Computed values

Within DFT (r2SCAN), the Th-Ni-Sn-Bi compound Th₂Ni₂SnBi (P4̄m2) is found to have a cell volume (6 atoms) of 144.0 Å³ and a volume per atom of 24.00 Å³. Within PET-OMat-S (machine-learned potential), the Fe-Pt compound Fe₇Pt (Cmmm) is found to have a cell volume of 197.6 Å³ and a number of atoms in the cell of 16. indium bismuth selenide (InBiSe₂) (R3m) was studied in DFT (r2SCAN), where its cell volume (hexagonal axes) equals 363.4 Å³, its number of atoms in the cell equals 12 and its volume per atom equals 30.28 Å³. neptunium bromide (NpBr₄) (I4₁/amd) was studied in DFT-PBEsol, where its cell volume equals 595.0 Å³ and its number of atoms in the cell equals 20. silver indium aluminum oxide (Ag₂InAlO₄) (Pnnm) was studied in DFT (r2SCAN), where its cell volume equals 611.5 Å³ and its number of atoms in the cell equals 48. palladium sulfide (PdS) (P6₃/mmc) was studied in PET-OMAD-S (machine-learned potential), where its cell volume equals 62.58 Å³ and its number of formula units Z equals 2. BaPbTi2O6 (P4/mmm) was studied in SevenNet-l3i5 (machine-learned potential), where its cell volume equals 128.3 Å³ and its number of formula units Z equals 1. Within hybrid DFT (HSE06), Hf3Sn (P63/mmc) is found to have a cell volume of 173.0 Å³, a number of formula units Z of 2 and a volume per atom of 21.63 Å³. tin germanide (SnGe) (Pmma) was studied in DFT (r2SCAN), where its cell volume equals 115.5 Å³ and its number of formula units Z equals 2. Within MACE-MPA-0 (machine-learned potential), the Pd-Au compound Pd₄Au₃ (Immm) is found to have a cell volume of 232.2 Å³, a number of formula units Z of 2 and a volume per atom of 16.58 Å³. RhCo2Ni (Pmm2) was studied in DFT-PBE, where its cell volume (4 atoms) equals 47.61 Å³. Within SevenNet-0 (machine-learned potential), Ca₃O₂Se (P3̄m1) is found to have a cell volume (6 atoms) of 107.1 Å³. Within MEAM (force field), the Mn-Fe-Co compound MnFe₂Co (P3m1) is found to have a cell volume (Z = 1) of 46.69 Å³ and a volume per atom of 11.67 Å³. Pb3Cu6ZnFe2S12 (I-4) was studied in DFT (r2SCAN), where its cell volume equals 993.1 Å³, its number of formula units Z equals 2 and its volume per atom equals 20.69 Å³. Within r2SCANh, ZnMoO4 (P2/c) is found to have a cell volume of 130.0 Å³, a number of atoms in the cell of 12 and a volume per atom of 10.83 Å³. Within DFT (LDA), tetragonal PbO is found to have a cell volume of 75.55 Å³ and a number of formula units Z of 2. Within DFT (r2SCAN), Cd₃ZnS₃Se (Amm2) is found to have a cell volume of 394.7 Å³ and a number of formula units Z of 2. Within r2SCAN+U, Tutton's salt Tl₂Fe(SO₄)₂·6H₂O is found to have a cell volume of 683.2 Å³ and a number of atoms in the cell of 62. Within revPBE, Bi3FeMo2O12 (C2/c) is found to have a cell volume (72 atoms) of 1077 Å³. BaB₂SiS₆ (P1) was studied in DFT (r2SCAN), where its cell volume equals 193.6 Å³, its number of formula units Z equals 1 and its volume per atom equals 19.36 Å³. C₃H₉Br₂ITe (C2/c) was studied in DFT (r2SCAN), where its cell volume (Z = 8) equals 2141 Å³. Within DFT (r2SCAN), magnesium gallium phosphide (Mg₃Ga₂P₄) (Pbam) is found to have a cell volume of 366.5 Å³ and a number of atoms in the cell of 18. Within DFT (r2SCAN), LuSe (P63/mmc) is found to have a cell volume of 178.0 Å³ and a number of formula units Z of 4. Within hybrid DFT (HSE06), Rh3Pt2Ni (P3m1) (remark: not the ground state; doubtful) is found to have a cell volume (Z = 1) of 85.49 Å³ and a volume per atom of 14.25 Å³.